First-principles data

macedonite (PbTiO₃)
functional: r²SCAN
volume of the conventional unit cell (5 atoms): 66.20 Å³

BeAl₂Ge₂As₄ (No. 5)
functional: r²SCAN+rVV10
volume of the conventional unit cell: 3077 Å³
number of atoms in the cell: 144
volume per atom: 21.37 Å³

Al₂SiSe (No. 122)
functional: PBEsol
volume of the conventional unit cell (16 atoms): 372.7 Å³

SnCl₂ (No. 12)
functional: r²SCAN+rVV10
volume of the conventional unit cell: 486.6 Å³
number of formula units Z: 6
volume per atom: 27.04 Å³

Ti2AlB6 (P6/mmm)
functional: r²SCAN+rVV10
volume of the conventional unit cell (9 atoms): 75.69 Å³
volume per atom: 8.410 Å³

orthorhombic CaZrO₃ (No. 62)
functional: revTPSS
volume of the conventional unit cell (Z = 4): 259.6 Å³

La₂CrMoO₈ (No. 5)
functional: HSE06
remark: doubtful
volume of the conventional unit cell: 327.1 Å³
number of atoms in the cell: 24

Ta₃CN₂ (No. 38)
functional: MACE-MPA-0 (machine-learned potential)
volume of the conventional unit cell: 138.1 Å³
number of atoms in the cell: 12

RbBr (P63/mmc)
functional: r²SCAN+rVV10
volume of the conventional unit cell: 160.0 Å³
number of formula units Z: 2

SrMg2Pb (P4/mmm)
functional: r²SCAN
volume of the conventional unit cell (Z = 1): 121.5 Å³
volume per atom: 30.38 Å³

zinc-blende AlAs
functional: GFN1-xTB (tight binding)
volume of the conventional unit cell (Z = 4): 173.6 Å³
volume per atom: 21.71 Å³

Ti₃Mo₃Sb₂ (No. 155)
functional: rVV10
volume of the conventional unit cell (hexagonal axes): 413.3 Å³
number of atoms in the cell: 24
volume per atom: 17.22 Å³

In₄PAs₂Sb (No. 160)
functional: r²SCAN
volume of the conventional unit cell (hexagonal axes): 706.0 Å³
number of atoms in the cell: 24

Pt₅InGe (No. 123)
functional: TM
volume of the conventional unit cell (7 atoms): 112.9 Å³

Cs₂SeS₂ (No. 36)
functional: HSE06
volume of the conventional unit cell: 734.1 Å³
number of atoms in the cell: 20

W₂Co₆Al₃Cu (No. 107)
functional: PET-OMat-S (machine-learned potential)
volume of the conventional unit cell: 288.8 Å³
number of formula units Z: 2
volume per atom: 12.03 Å³

Sr₂SnZrO₆ (No. 123)
functional: rigid-ion Morse (force field)
volume of the conventional unit cell (Z = 1): 139.6 Å³

LiBaZnInF₆ (No. 216)
functional: r²SCAN
volume of the conventional unit cell (Z = 4): 538.8 Å³

B2 PdAl
functional: r²SCAN+rVV10
volume of the conventional unit cell: 28.22 Å³
number of atoms in the cell: 2
volume per atom: 14.11 Å³

Cs₂InSbI₆ (No. 225)
functional: PBEsol
volume of the conventional unit cell (40 atoms): 1827 Å³

CaMg₄Te₅ (No. 166)
functional: r²SCAN+rVV10
volume of the conventional unit cell (hexagonal axes, 30 atoms): 814.2 Å³

BiO(NO₃) (No. 67)
functional: optB86b-vdW
volume of the conventional unit cell (Z = 4): 331.4 Å³
volume per atom: 13.81 Å³

LiSrBi₂Br (No. 129)
functional: PBEsol
volume of the conventional unit cell (10 atoms): 283.6 Å³

Ga₃AlN₄ (No. 11)
functional: HSEsol
volume of the conventional unit cell: 186.6 Å³
number of atoms in the cell: 16